formula & space group & method & remark & result \\
\hline
In3AlN4 & Cm & HSE & - & cell volume 225.1 Å³; number of formula units Z 2; volume per atom 14.07 Å³ \\
CaLa2B2N4 & Immm & r²SCAN+rVV10 & - & unit cell volume (18 atoms) 250.6 Å³ \\
GaB2As3 & Cm & GGA-PBEsol & doubtful: it relaxed to a cell whose proportions differ from the given one's by over 8% & volume of the conventional unit cell 194.8 Å³; number of formula units Z 2 \\
ScAlN2 & P4/mmm & PET-OMAD-S (machine-learned potential) & - & volume of the unit cell 39.65 Å³; number of atoms in the cell 4 \\